Calculated properties

compound, symmetry, system, method, average Mössbauer isomer shift (IS) referenced to a source in a matrix of SmPd3 [mm/s]
gadolinium iridium chloride Gd6IrCl11, #12, gadolinium-155 Mössbauer spectra, r2SCAN+rVV10, 0.61